Simulation summary

| Crystal | System | Theory | Remark | (+/0) charge transition level above the VBM [eV] | (+/0) charge transition level below the CBM [eV] |
|---|---|---|---|---|---|
| α-magnesium silver antimonide | Sb vacancy defect (VSb) | HSE06 | further charges may be stable | 0.30 | 0.00 |